1. NiPaRbSe₃ (Cmcm, orthorhombic): r²SCAN+rVV10 absolute value of the nuclear quadrupole coupling constant of nickel 10.6 MHz, highest zero-field quadrupole resonance frequency of the Ni nuclei 5.30 MHz
2. GaSr₂Zn₂ (C2/c, monoclinic): DFT (r2SCAN) absolute value of the nuclear quadrupole coupling constant of zinc 9.36 MHz, highest zero-field quadrupole resonance frequency of the Zn nuclei 2.58 MHz, principal EFG component Vzz at the Ga site -1.43 ×10²¹ V/m², Ga-site field-gradient asymmetry parameter 0.23, absolute value of the nuclear quadrupole coupling constant of gallium 5.92 MHz, highest zero-field quadrupole resonance frequency of the Ga nuclei 2.98 MHz
3. Al₃Sb₃Zr₁₀ (P6̄2m, hexagonal): DFT (r2SCAN) absolute value of the nuclear quadrupole coupling constant of antimony 138 MHz, highest zero-field quadrupole resonance frequency of the Sb nuclei 36.8 MHz